Within r2SCAN, YNi2B2 in I4/mmm is found to have a volume of the unit cell of 117.5 Å³ and a number of atoms in the cell of 10.
Within r2SCAN+rVV10, Ta2Pt2GeSi in Pmc2_1, orthorhombic is found to have a volume of the unit cell of 184.6 Å³ and a number of atoms in the cell of 12.
Within r2SCAN, TiNiPd in C2/m, monoclinic is found to have a unit cell volume (Z = 4) of 164.2 Å³ and a volume per atom of 13.68 Å³.
Within r2SCAN+U, BiNi2BP2O10 in P2_1/m, monoclinic is found to have a unit cell volume (32 atoms) of 344.6 Å³.
BaSrTi2O6 in P4mm, tetragonal was studied in r2SCAN, where its unit cell volume equals 124.4 Å³ and its number of atoms in the cell equals 10.
Within EAM (force field), TiMo in Cmmm, orthorhombic (remark: doubtful: it relaxed to a cell whose proportions differ from the given one's by over 8%) is found to have a unit cell volume (4 atoms) of 66.07 Å³.
Within PBEsol, PtPd5 in C2/m, monoclinic is found to have a volume of the conventional unit cell (Z = 2) of 175.3 Å³.
Within r2SCAN, ScPdSi in Pnma, orthorhombic is found to have a volume of the conventional unit cell (12 atoms) of 198.4 Å³.